Calculated properties

- cubic AlP(110)/cubic ZnS(110) junction: r2SCAN+rVV10 with HSE06 band edges ΔEv (film relative to the substrate) 0.73 eV